Q: What does r2SCAN give for TaAu5 (P4/mmm)?
A: The shear modulus G is 31.2 GPa, the tensile modulus is 88.2 GPa, the Poisson's ratio (μ) is 0.41, the mass per unit volume is 18.4 g/cm3, the B is 166 GPa and the universal elastic anisotropy index is 0.50.

Q: What does r2SCAN give for HfMoP (P-62m)?
A: The shear modulus G is 129 GPa and the tensile modulus is 322 GPa.

Q: What does r²SCAN+rVV10 give for SbSeI (Pnma)?
A: The shear modulus G is 11.0 GPa, the tensile modulus is 28.1 GPa, the Poisson's ratio (μ) is 0.28, the mass per unit volume is 5.66 g/cm3, the B is 20.0 GPa and the universal elastic anisotropy index is 1.1.
Measurements on it find a density of 5.8 g/cm³ (single crystal).

Task: estimate the r2SCAN result for LaRu3Ga2 (P6/mmm).
Answer: shear modulus G 63.3 GPa, tensile modulus 167 GPa, Poisson's ratio (μ) 0.32, mass per unit volume 9.12 g/cm3, B 153 GPa and universal elastic anisotropy index 0.04

Q: What does r²SCAN+rVV10 give for EuSnP (P4/nmm)?
A: The shear modulus G is 35.8 GPa, the tensile modulus is 88.0 GPa, the Poisson's ratio (μ) is 0.23, the mass per unit volume is 6.42 g/cm3, the B is 53.6 GPa and the universal elastic anisotropy index is 1.4.

Q: What does r2SCAN give for ThFe2Al10 (Cmcm)?
A: The shear modulus G is 83.7 GPa, the tensile modulus is 197 GPa, the Poisson's ratio (μ) is 0.18, the mass per unit volume is 4.99 g/cm3, the B is 101 GPa and the universal elastic anisotropy index is 0.04.

Task: estimate the r2SCAN result for BaTa2O6 (Pbam).
Answer: shear modulus G 70.1 GPa, tensile modulus 180 GPa, Poisson's ratio (μ) 0.28, mass per unit volume 7.92 g/cm3, B 125 GPa and universal elastic anisotropy index 1.8
In experiments on BaTa2O6 (hexagonal, P6/mmm), the density is 7.65 g/cm³ (experimental density).

Task: estimate the r2SCAN result for sibirskite (CaBO2(OH)).
Answer: shear modulus G 35.3 GPa, tensile modulus 92.0 GPa, Poisson's ratio (μ) 0.30, mass per unit volume 2.61 g/cm3, B 71.9 GPa and universal elastic anisotropy index 2.2